Computed values

According to r2SCAN+rVV10, monoclinic In2ScCl5 in C2/c has a net moment per formula unit of 0.00 μB.
At the r2SCAN+rVV10 level, tetragonal PdCu2Br4 in P4/mcc shows a net moment per formula unit of 0.00 μB.
According to DFT-r2SCAN, hexagonal LaCaKF6 in P-6 has a net moment per formula unit of 0.00 μB.
At the r2SCAN+D4 level, rhombohedral SbAs (antimony arsenide) in R-3m shows a net moment per formula unit of 0.00 μB.
At the DFT-r2SCAN level, hexagonal InPdGd in P-62m shows a net moment per formula unit of 7.42 μB.
At the r2SCAN+rVV10 level, orthorhombic Cu3YSr2O7 in Pmmm shows a net moment per formula unit of 0.00 μB.
According to r2SCAN+U, monoclinic V4K2Rb2O11 in C2 (remark: the magnetic order is undecided) has a net moment per formula unit of 2.00 μB.
According to PBE+U, trigonal Zn4Co3MgO8 in P3m1 (remark: another spin order may be lower) has a net moment per formula unit of 2.99 μB.
According to r2SCAN+U, tetragonal Rb3VO8 in I-42m has a net moment per formula unit of 0.00 μB.
At the DFT-r2SCAN level, orthorhombic Cu7Ni5 in Cmmm shows a net moment per formula unit of 2.27 μB.
At the r2SCAN+U+rVV10 level, trigonal Fe2AgKCl8 in P-3m1 shows a net moment per formula unit of 0.00 μB.
According to r2SCAN+D4, GaGe2Si15Te2 in P-3m1 has a net moment per formula unit of 0.00 μB.
According to DFT-r2SCAN, cubic RuTeSe in P213 has a net moment per formula unit of 0.00 μB.
According to DFT-r2SCAN, Pd8Zn2P in C2/m has a net moment per formula unit of 0.00 μB.
According to DFT-r2SCAN, Cd3MnTe4 in R3m (remark: another spin order may be lower) has a net moment per formula unit of 5.00 μB.
According to DFT-r2SCAN, trigonal KFeO2 (potassium monoferrite) in P31c has a net moment per formula unit of 0.00 μB.
According to DFT (LDA), monoclinic Ni2Fe3 in C2/m has a net moment per formula unit of 9.01 μB.
At the DFT-r2SCAN level, tetragonal Al2NiMn in P4/mmm shows a net moment per formula unit of 2.86 μB.
According to SCAN, cubic Ru4ZrSc3 in Im-3m has a net moment per formula unit of 0.00 μB.
According to DFT-r2SCAN, tetragonal PtLi2H4 in I4/mmm has a net moment per formula unit of 0.00 μB.
According to r2SCAN+U, BaSr11Fe8O24 in P4mm has a net moment per formula unit of 0.00 μB.
According to DFT-r2SCAN, monoclinic RhSi3P3 in Cm has a net moment per formula unit of 0.00 μB.
According to SCAN, rhombohedral RuBi2ScO6 in R3 (remark: another spin order may be lower) has a net moment per formula unit of 1.0 μB.
At the MS2 level, rutile-type osmium(IV) oxide shows a net moment per formula unit of 0.00 μB.